Crystal, Space group, Method, d_NN(S–O) [Å], d_NN(S–F) [Å], d_NN(Mg–O) [Å]
magnesium fluorosulfate, No. 147, r2SCAN+rVV10, 1.44, 1.56, 2.05